First-principles data

Calculations on the rhombohedral Mg2Cd3SSe4 (11-20) surface [R3m, #160] (slab thickness = 4.2 Å) with DFT (LDA) yield a surface electron affinity (EA) of 3.64 eV.
With r2SCAN+rVV10, we obtain for La4ThBi5 [I4/m] a G-modulus of 32 GPa and an E-modulus of 82 GPa.
Calculations on F-43m gallium arsenide (111)B with a P63mc cadmium bromide (0001) [4H polytype] overlayer with r2SCAN+rVV10 with HSE06 band edges yield a valence band lineup (CdBr2 measured from GaAs) of -3.68 eV and a conduction band lineup (CdBr2 measured from GaAs) of -1.10 eV.
With r2SCAN+rVV10, we obtain for Pnnm tetraindium triselenide (100) with a Pm-3m HfIr3(100) overlayer a minimum distance across the interface d_min of 2.40 angstrom and an interfacial dipole of 0.15 eV.
Calculations on hexagonal HoCo3B2 [P6/mmm, #191] with DFT-r2SCAN yield an EFG Vzz (Co) of 4.18 ×10²¹ V/m², an electric field gradient asymmetry η at the cobalt nucleus of 0.74, a magnitude of the Co quadrupole coupling constant of 42.5 MHz, a frequency of the uppermost Co NQR line of 8.57 MHz, an EFG Vzz (B) of -0.24 ×10²¹ V/m² and an electric field gradient asymmetry η at the boron nucleus of 0.13.
With r2SCAN+rVV10, we obtain for hexagonal AlSe (aluminum monoselenide) [P63/mmc, #194] a formation energy relative to the convex hull of 11 meV atom⁻¹, an energy of cohesion of 4.04 eV/atom and a crystallographic density Dx of 3.51 g cm⁻³.
With PBEsol+DMFT, we obtain for the tetragonal Pd3Ni (100) surface [I4/mmm, #139] (slab thickness = 3.8 Å) a long-time d-shell moment in the paramagnet (maximum over sites) of 0.881 μ_B and a largest equal-time local magnetic moment of any d shell of 1.069 μ_B.
With DFT-PBEsol, we obtain for CuAu2Zn [P4/mmm] a ρλ perpendicular to the c-axis of 7.939 10⁻¹⁶ Ω m², a ρλ along the c-axis of 9.248 10⁻¹⁶ Ω m², a Voigt-Reuss-Hill Poisson ratio ν_VRH of 0.408, a polycrystalline longitudinal sound velocity of 3.674 km s⁻¹, a vt (polycrystal) of 1.446 km s⁻¹ and a Debye temperature from elastic constants of 198.9 K.
Calculations on orthorhombic Ni14RuCu [Amm2, #38] with r2SCAN with spin–orbit coupling yield a net spin magnetization of 0.77 T.
With r2SCAN with HSE06 band edges, we obtain for N vacancy in Mg3WN4 [Pmn21] (site 2a at 0 0.14 0.6) (remark: further charges may be stable) a (-/2-) double acceptor level above the valence band of 4.64 eV and a (-/2-) double acceptor level below the conduction band of 0.19 eV.
With DFT (LDA), we obtain for cubic ScAgZnAl [F-43m, #216] a lowest optical phonon frequency at Γ (imaginary shown as negative) of 123.0 cm⁻¹.
With r2SCAN with HSE06 band edges, we obtain for Cl on O's site in BiScO4 [Cmmm] (site 4g at 0.31 0 0, in equilibrium with the phases into which the crystal would decompose) (remark: further charges may be stable) an E_form at the VBM (q = 0) of 3.30 eV.
Calculations on Mn on Se's site in Te2SeO7 [Pmn21] with the study of a defect (r2SCAN+rVV10, along one configuration coordinate) yield a defect emission linewidth (FWHM) at T = 300 K of 0.68 eV and a Huang-Rhys factor of the defect of 44.7.
With DFT-r2SCAN, we obtain for orthorhombic Y2GeO5 (yttrium oxyorthogermanate) [Pnma, #62] a vibrational contribution to the free energy at 50 K of 67 meV atom⁻¹, a vibrational contribution to the free energy at 100 K of 66 meV atom⁻¹, a vibrational contribution to the free energy at 200 K of 58 meV atom⁻¹, a vibrational contribution to the free energy at 298 K of 43 meV atom⁻¹, a vibrational contribution to the free energy at 600 K of -40 meV atom⁻¹ and a vibrational contribution to the free energy at 1000 K of -206 meV atom⁻¹.
With r2SCAN+U, we obtain for guyanaite (chromium oxyhydroxide) [Pmn21, #31] a mean Cr on-site force constant of 371 N/m, a mean O on-site force constant of 304 N/m and a mean H on-site force constant of 172 N/m.
With DFT-PBEsol, we obtain for rhombohedral Ca2Zn3S5 [R3m, #160] a lowest optical phonon frequency at Γ (imaginary shown as negative) of -36.96 cm⁻¹, a direction-averaged optical dielectric constant of 5.195 and a n_avg (long-wavelength limit, mean over directions) of 2.279.